DFT results

tetragonal YBaCuRuO5 in P4mm by MACE-MPA-0 (machine-learned potential) => volume of the unit cell (Z = 1) 120.6 Å³
tetragonal ordered Nb0.125Ta0.875 in P4/mmm by GAM => unit cell volume 146.8 Å³, number of atoms in the cell 8, volume per atom 18.34 Å³